Within PBE, Cu$_2$ZnHfSe$_4$ [I$\bar{4}$2m, #121] (remark: doubtful) is found to have a harmonic average of the effective mass of holes over crystal directions of 2.400 m₀.

Within PBEsol, Ca$_4$Bi$_2$S [Fmmm, #69] is found to have a harmonic average of the effective mass of holes over crystal directions of 0.160 m₀.

Within LDA, barium antimonate [P$\bar{3}$1m, #162] (remark: doubtful) is found to have a harmonic average of the effective mass of holes over crystal directions of 2.371 m₀.

InGaAl2O6 [R3] (-3% (10-10) biaxial strain) was studied in PBE+D3(BJ) (remark: doubtful), where its harmonic average of the effective mass of holes over crystal directions equals 1.731 m₀.

ordered CdSe$_{0.25}$Te$_{0.75}$ [Cm, #8] (-1.2% biaxial strain in the (100) plane) was studied in mBJ, where its harmonic average of the effective mass of holes over crystal directions equals 0.368 m₀.

Within PBE+D3, MgAl$_2$N$_2$ [R$\bar{3}$m, #166] is found to have a harmonic average of the effective mass of holes over crystal directions of 0.676 m₀.

Within r2SCAN, quicklime (at 12 GPa) (remark: doubtful: the cell isn't fully relaxed) is found to have a harmonic average of the effective mass of holes over crystal directions of 0.836 m₀.

As measured, unstrained C (diamond, Fd-3m) has a hole mass of 0.75 m_e (Hall effective mass). Within r2SCAN, C [Fd-3m] (+1.6% biaxial strain in the (001) plane) is found to have a harmonic average of the effective mass of holes over crystal directions of 0.313 m₀, an E$_{strain}$ of 9.772 meV per atom and an average in-plane stress (tensile positive) of 18.18 GPa.

YScP$_2$O$_8$ [I$\bar{4}$m2, #119] was studied in PBEsol, where its harmonic average of the effective mass of holes over crystal directions equals 2.642 m₀, its VRH shear modulus G equals 71.22 GPa, its aggregate Young's modulus Y (VRH) equals 185.0 GPa, its maximum zone-centre vibrational frequency of the computational cell equals 1076 cm⁻¹, its energy of mixing ΔE$_{mix}$ (reference states: YPO$_4$ and ScPO$_4$, both in space group I41/amd) equals 18.15 meV per atom and its polycrystalline Poisson's ratio ν (Hill average) equals 0.299.

Within PBEsol, ordered Mg$_{0.75}$Zn$_{0.25}$O [Imm2, #44] (-1% uniaxial strain along [100]) is found to have a harmonic average of the effective mass of holes over crystal directions of 1.880 m₀, an E$_{strain}$ of 0.139 meV per atom and a tension-positive uniaxial stress of -0.820 GPa.

A freestanding sheet of Hf$_2$ZrTiS$_8$ [P2/m, #10] (3 layers) was studied in PBE+D3(BJ), where its harmonic average of the effective mass of holes over crystal directions equals 0.233 m₀.

Within PBEsol, YAlN$_2$ [P4/nmm, #129] (remark: doubtful: the gap is so narrow that the bands may be inverted) is found to have a harmonic average of the effective mass of holes over crystal directions of 0.398 m₀.

Within PBE, ordered Mg$_{0.5}$Zn$_{0.5}$Se [P3m1, #156] is found to have a harmonic average of the effective mass of holes over crystal directions of 0.344 m₀.

Within rev-vdW-DF2, CdSn$_2$ZnO$_4$ [Imm2, #44] (at 1.5 GPa) (remark: doubtful) is found to have a harmonic average of the effective mass of holes over crystal directions of 0.613 m₀.

ScAl2N3 [P3m1] (+1% uniaxial strain along [0001]) was studied in PBEsol (remark: doubtful), where its harmonic average of the effective mass of holes over crystal directions equals 1.720 m₀.

Within PBE, ordered AlP$_{0.5}$As$_{0.5}$ [P$\bar{4}$m2, #115] (+1% biaxial strain in the (001) plane) is found to have a harmonic average of the effective mass of holes over crystal directions of 0.276 m₀, an E$_{strain}$ of 1.616 meV per atom and an average in-plane stress (tensile positive) of 1.153 GPa.